| crystal | symmetry | system | theory | average isomer shift relative to Ir metal [mm/s] |
|---|---|---|---|---|
| Mo-Co-Ir compound MoCoIr2 | Amm2 | 193Ir nuclear gamma resonance (NGR) spectrum | r2SCAN | 0.95 |
| Sr-Mg-Ir-Ga compound Sr2MgIr3Ga4 | P-4m2 | 193Ir nuclear gamma resonance (NGR) spectrum | r2SCAN | 0.87 |
| Ni2Rh2Ir5 | C2/m | 193Ir Mössbauer spectrum | r2SCAN | 0.47 |
| W2Ir3B5 | Imm2 | 193Ir Mössbauer spectrum | r2SCAN | 0.04 |
| La-Zr-Ir compound La3Zr7Ir4 | C2/m | 193Ir nuclear gamma resonance (NGR) spectrum | r2SCAN | 2.41 |
| La-Ir-Cu compound La6Ir3Cu | P21/m | 193Ir nuclear gamma resonance (NGR) spectrum | r2SCAN | 3.55 |
| Co-Ru-Ir compound CoRuIr4 | Cmc21 | 193Ir nuclear gamma resonance (NGR) spectrum | r2SCAN | 0.50 |
| V-Ir-Al compound VIr6Al5 | Immm | 193Ir nuclear gamma resonance (NGR) spectrum | r2SCAN | -0.35 |
| Mn2Rh4Ir3 | C2/m | 193Ir Mössbauer spectrum | r2SCAN | 0.65 |
| Co4Ir3 | Immm | 193Ir Mössbauer spectrum | r2SCAN | 0.63 |
| yttrium iridium phosphide (Y3Ir4P4) | Immm | 193Ir nuclear gamma resonance (NGR) spectrum | r2SCAN | -0.07 |